Simulation summary

Crystal & Space group & Method & Result \\
\hline
orthorhombic Y-Ir-In compound Y5Ir2In4 & Pbam & r²SCAN & unit cell volume (22 atoms) 531.5 Å³ \\
tetragonal Li-Tl-Pb compound Li4Tl3Pb & I4/mmm & r²SCAN & unit cell volume (Z = 2) 336.8 Å³; volume per atom 21.05 Å³ \\